First-principles data

Formula & Symmetry & Case & Method & Remark & Result \\
\hline
HfNiO₆Tl₂ & R3, no. 146 & - & r2SCAN+U & - & E_hull 79 meV atom⁻¹; density 9.84 g cm⁻³; formation energy per atom including spin-orbit coupling -1.755 eV/atom \\
CdCu₂S₄Si & I4̄2m, no. 121 & for T = 300 K & DFT-r2SCAN & - & κ_L along a in a single 100 nm grain 2.2 W m-1 K-1; grain-interior phonon thermal conductivity parallel to b at 100 nm grain size 2.2 W m-1 K-1; intragrain lattice thermal conductivity along c for a grain size of 100 nm 1.6 W m-1 K-1 \\
Y2CuZn4Ga3 & P-4m2 & +1% biaxial strain in the (100) plane & DFT-HSE06 & - & electronic density of states near the Fermi level (within about 0.2 eV) 0.292 states/eV per atom; E(ε) − E(0) 1.903 meV atom⁻¹; mean in-plane stress (negative in compression) 1.584 GPa \\
NNi₂Ti₆ & C2/m, no. 12 & - & DFT-r2SCAN & - & average Bader volume per Ti atom 12.4 Å³; average Bader volume per Ni atom 20.2 Å³; average Bader volume per N atom 11.2 Å³ \\
IrZn₃Zr₄ & Pmmm, no. 47 & - & DFT-r2SCAN & - & distance between the nearest zirconium and iridium atoms 2.82 angstrom; distance between the nearest zirconium and zinc atoms 2.83 angstrom \\
La4AcNi2Pd2In & P2/m & - & DFT-r2SCAN & - & shear elastic modulus 18 GPa; Young's modulus E 48 GPa \\
TaW₂ & Fmmm, no. 69 & - & DFT-r2SCAN & - & magnetic moment 0.0 μB/atom \\
cubic Ir(111) on an orthorhombic Ag₂SiO₃(001) substrate & - & - & r2SCAN+rVV10 & this method failed a lab check: work of separation & interface separation energy 2.02 J/m^2 \\